Computed values

Formula & Symmetry & Functional & Result \\
\hline
Mg$_{2}$Zn$_{3}$S$_{5}$ & Imm2 & PBEsol & volume of the unit cell 409.9 Å³; number of formula units Z 2; volume per atom 20.49 Å³ \\
LiTiPdTl & F-43m & PBEsol & conventional cell volume 254.5 Å³; number of formula units Z 4 \\